Calculated properties

According to r2SCAN, TiAgAuIn in I-4m2 has a resistivity–mean free path product along the worst axis of 34.8 ×10⁻¹⁶ Ω m².

According to r2SCAN, Y3Co8Ni in R-3m has a resistivity–mean free path product along the worst axis of 17.6 ×10⁻¹⁶ Ω m² and a degree of transport spin polarisation of 53 %.

At the r2SCAN level, HfZrTiPd<sub>4</sub>As<sub>4</sub> in Pm shows a resistivity–mean free path product along the worst axis of 189 ×10⁻¹⁶ Ω m².

At the r2SCAN level, YNiSb2 in P4/nmm shows a resistivity–mean free path product along the worst axis of 39.3 ×10⁻¹⁶ Ω m².

At the r2SCAN level, Ag5As in Cmmm shows a resistivity–mean free path product along the worst axis of 16.5 ×10⁻¹⁶ Ω m².

According to r2SCAN, Sr2CoCuSn4 in Amm2 has a resistivity–mean free path product along the worst axis of 89.7 ×10⁻¹⁶ Ω m².

At the r2SCAN level, CaCuSb<sub>2</sub> in P4/nmm shows a resistivity–mean free path product along the worst axis of 44.8 ×10⁻¹⁶ Ω m².

At the r2SCAN level, Sr<sub>4</sub>Ta<sub>3</sub>O<sub>10</sub> in I4/mmm shows a resistivity–mean free path product along the worst axis of 56.0 ×10⁻¹⁶ Ω m².

According to r2SCAN, Sr<sub>3</sub>Ag<sub>9</sub>Zn<sub>2</sub> in Immm has a resistivity–mean free path product along the worst axis of 23.0 ×10⁻¹⁶ Ω m².

According to r2SCAN, LaPd<sub>2</sub>AsP in P4/nmm has a resistivity–mean free path product along the worst axis of 43.5 ×10⁻¹⁶ Ω m².

According to r2SCAN+rVV10, Ba<sub>2</sub>IrCuN in P4/mmm has a resistivity–mean free path product along the worst axis of 26.1 ×10⁻¹⁶ Ω m².

At the r2SCAN level, Ti<sub>4</sub>Pd<sub>3</sub>Cu<sub>4</sub> in Immm shows a resistivity–mean free path product along the worst axis of 117 ×10⁻¹⁶ Ω m².

At the r2SCAN level, TiPd14Cu in P4/mmm shows a resistivity–mean free path product along the worst axis of 12.2 ×10⁻¹⁶ Ω m².

According to r2SCAN, YPd<sub>8</sub>Ga<sub>4</sub> in I4/mmm has a resistivity–mean free path product along the worst axis of 14.4 ×10⁻¹⁶ Ω m².

At the r2SCAN level, Cu<sub>3</sub>ZnGa in Cmcm shows a resistivity–mean free path product along the worst axis of 10.0 ×10⁻¹⁶ Ω m².

At the r2SCAN level, Zr<sub>2</sub>NbGe in P4/mmm shows a resistivity–mean free path product along the worst axis of 19.1 ×10⁻¹⁶ Ω m².